Simulation summary

Crystal & Symmetry & Functional & Result \\
\hline
monoclinic AgYSr$_{2}$S$_{4}$ & P2/m & r²SCAN & volume of the conventional unit cell 194.9 Å³; number of formula units Z 1 \\
NaAgZnSnS4 & I-4 & GGA-PBEsol & cell volume 371.3 Å³; number of formula units Z 2 \\
Sc2AuZn & P4/mmm & GGA-PBEsol & conventional cell volume 73.69 Å³; number of atoms in the cell 4 \\
orthorhombic AlZnNO & Pmc2$_{1}$ & vdW-DF-cx & unit cell volume 89.71 Å³; number of atoms in the cell 8 \\